Formula  Space group  Case  Theory  κ_L along a in a single 100 nm grain [W m⁻¹ K⁻¹]  Intragranular κ_lat along the b axis (grain size 100 nm) [W m⁻¹ K⁻¹]  Intragranular κ_lat along the c axis (grain size 100 nm) [W m⁻¹ K⁻¹]
SrNiTeO6  P312  at 600 K  r2SCAN+U  4.8  4.8  2.2
Ruddlesden-Popper Fe2Sr3O6  -  for T = 300 K  r2SCAN+U  4.4  4.4  2.8